First-principles data

With DFT-r2SCAN, we obtain for TiAgF₆ (P1̄, no. 2) (under biaxial strain of +1% in the (001) plane) a longest distance from Ti to its first shell of neighbours of 1.900 Å.

Calculations on Hf₂ZrTiSe₈ (P2, no. 3) (under biaxial strain of -1.6% in the (100) plane) with r²SCAN+D3(BJ) yield a longest distance from Ti to its first shell of neighbours of 2.582 Å and a strain normal to the (100) plane of 0.753 %.

Calculations on Hf2TiZr6Ag3 (Cmmm) (-1.5% biaxial strain in the (001) plane) with DFT-r2SCAN yield a longest distance from Ti to its first shell of neighbours of 3.087 Å and a strain normal to the (001) plane of 1.802 %.

With DFT-r2SCAN, we obtain for TiMnV₄Mo₂ (Pmmn, no. 59) (under biaxial strain of -0.8% in the (001) plane) a longest distance from Ti to its first shell of neighbours of 3.097 Å and a strain normal to the (001) plane of 0.837 %.